DFT results

NbCo3NiAg (space group Cm, no. 8), Cm chemical order, 42% hetero-pairs
functional: HSE
theoretical VBM–CBM gap: 0.00 eV